Calculated properties

RbTlCo2Br6 [#15] was studied in r2SCAN+U+rVV10, where its energy of formation equals -0.95 eV per atom. Within DFT-r2SCAN, V4MnRu3 [#123] is found to have a log moment slope with log volume of 3.80 and a hydrostatic bulk modulus of 184 GPa. Within DFT-r2SCAN, Sr2MgZn3In4 [#115] (remark: metallic, and in good metals electrons carry most of the heat) is found to have a bulk over shear modulus of 2.04, a longitudinal sound speed of 3.69 km/s, a transverse sound speed of 2.01 km/s, a mean sound speed of 2.24 km/s, a Debye temperature of 229 K and a minimum lattice thermal conductivity of 0.51 W/(m K). Within DFT-r2SCAN, the (100) surface plane of GdSnO [#129] (GdSnO-terminated, with GdSnO beneath) is found to have a work function of 3.24 eV. Within DFT-HSE06, NbCoGa2 [P4/mmm] is found to have a lowest optical phonon at the zone centre (negative if imaginary) of 113.9 cm⁻¹. Within r2SCAN+rVV10, Ca6Mg3SiSb2N2 [#164] is found to have a shear modulus of 47 GPa and a Young's modulus of 109 GPa. CaSc3Ru2 [#123] was studied in DFT-r2SCAN, where its quadrupole coupling size (Ru) equals 35.0 MHz and its highest NQR line (Ru) equals 10.5 MHz. L21 Co2FeSn was studied in DFT-PBEsol, where its lowest optical phonon at the zone centre (negative if imaginary) equals 178.8 cm⁻¹. Rb3DySc2Te6 [#12] was studied in r2SCAN+rVV10 (remark: 4f levels left out), where its energy above hull equals 4 meV/atom and its density equals 5.09 g/cm³. Cu2SnTaTe5 [#13] was studied in r2SCAN+rVV10, where its energy of formation equals -0.24 eV per atom. Within DFT-r2SCAN, MnPtS4 [#12] is found to have a fastest magnon speed of 15 km/s. The Ni_{In} defect in ordered In0.875Al0.125As [#216] (Wyckoff 4a (0, 0, 0), at the chemical potential limit that most favors the defect) was studied in r2SCAN+rVV10 with HSE06 band edges, where its formation energy with Fermi level at valence band top (charge 0) equals 1.53 eV, its formation energy with Fermi level at valence band top (charge -1) equals 1.91 eV and its formation energy with Fermi level at valence band top (charge -2) equals 3.19 eV. Within DFT-r2SCAN, La2V2N3 [C2/m] is found to have a states at the Fermi level of 0.49 per eV per atom. Sr2Rh3Sb [P63/mmc] was studied in DFT-r2SCAN, where its shear modulus equals 39.7 GPa, its Young's modulus equals 105 GPa, its Poisson ratio equals 0.33, its density equals 8.20 g/cm³, its hydrostatic bulk modulus equals 103 GPa and its universal anisotropy index equals 0.56. NaTaO2 [#194] was studied in DFT-PBEsol, where its elastic constant C13 equals 59.77 GPa, its elastic constant C33 equals 262.5 GPa, its elastic constant C44 equals 81.27 GPa, its Poisson's ratio (Hill average) equals 0.222, its longitudinal speed of sound in a polycrystal equals 5.934 km/s and its transverse speed of sound in a polycrystal equals 3.549 km/s. Within DFT-r2SCAN, Au4Ga3Sb3 [#156] is found to have a plasma frequency of 5.12 eV, a rms Fermi velocity of 8.00 ×10⁵ m/s, a resistivity times mean free path of 15.9 ×10⁻¹⁶ Ω m², a lowest plasma frequency of 4.80 eV, a highest plasma frequency of 5.28 eV and a resistivity times mean free path along best axis of 14.9 ×10⁻¹⁶ Ω m². Within r2SCAN+rVV10, W(110) in contact with baddeleyite-type ZrO2(001) (remark: this method failed a lab check: a work of adhesion's change between two substrates) is found to have a work of separation of 2.28 J/m², a work of adhesion (at most twice the metal's surface energy) of 2.28 J/m² and a contact angle of 115 degrees. Within DFT-r2SCAN, D03 vanadium-gallium is found to have a net moment of 0.00 μB per atom. Within DFT-r2SCAN, RhZr3S6 [#148] is found to have a volume of 19.9 Å³ per atom. The P 2p XPS peak of AgPS3 [#12] (reference: CoP, in space group 62) was studied in DFT-r2SCAN, where its binding energy from the valence band top equals 131.42 eV, its binding energy shift equals 1.92 eV, its initial state part of the shift equals 0.93 eV and its screening part of the shift equals 0.99 eV. N on Sb's site in Ti2Pd2AlSb [I-42d] was studied in DD-RSH-CAM, where its transition level above valence band (0/-1) equals 0.38 eV. Within r2SCAN + SOC, p-type conduction in GaGeF5 [#71] is found to have a Seebeck coefficient at 300 K (doping 1e+18 per cm³) of 663 μV/K, a Seebeck coefficient at 300 K (doping 1e+19 per cm³) of 465 μV/K, a Seebeck coefficient at 300 K (doping 1e+20 per cm³) of 272 μV/K and a Seebeck coefficient at 300 K (doping 1e+21 per cm³) of 105 μV/K. A random solid solution of Bi1.429Sb2.571GeTe7 [#164] was studied in DFT-HSE06, where its theoretical band gap equals 0.70 eV. Within DFT-r2SCAN, the 119Sn nuclear gamma resonance (NGR) spectrum of ErMgSn [#139] is found to have an isomer shift against CaSnO3 or SnO2 (Sn) of 1.81 mm/s, a quadrupole splitting (Sn) of -0.54 mm/s, a field gradient Vzz (Sn) of 6.49 ×10²¹ V/m² and a field gradient's asymmetry (Sn) of 0.00.